Computed values

## amorphous Si30.5B3.4O66.1
r2SCAN+rVV10 results
remark: a learned potential made the glass
ρ: 2.16 g/cc

## Ca3Ti5O12 (space group C2/c)
r2SCAN+U results
energy above the hull (EAH): 9 meV/atom
mass density: 3.67 g/cc